hexagonal Ga₂Ca₂I in P6₃/mmc, hexagonal | r2SCAN | net moment 0.00 μB/formula unit